DFT results

When LiPtS2O8 (C2/m) is calculated with r2SCAN, the effective mass of electrons along the crystallographic b axis is 0.80 m_0 and the electron effective mass along [100] is 3.7 m_0.